DFT results

When Sc<sub>4</sub>Rh<sub>5</sub>Cu (space group P4/mmm, No. 123) is calculated with r2SCAN meta-GGA, the energy above the hull (EAH) is 26 meV/atom, the cohesion energy is 5.58 eV/atom, the DOS(E<sub>F</sub>) is 0.39 per eV per atom, the bare linear specific-heat coefficient γ<sub>b</sub> is 9.3 mJ/(mol K²) and the density is 8.01 g/cm³.

When Zr<sub>4</sub>SiC<sub>2</sub> (space group Cmcm, No. 63) is calculated with r2SCAN meta-GGA, the energy above the hull (EAH) is 58 meV/atom, the cohesion energy is 6.99 eV/atom, the DOS(E<sub>F</sub>) is 0.44 per eV per atom, the bare linear specific-heat coefficient γ<sub>b</sub> is 7.28 mJ/(mol K²) and the density is 6.11 g/cm³.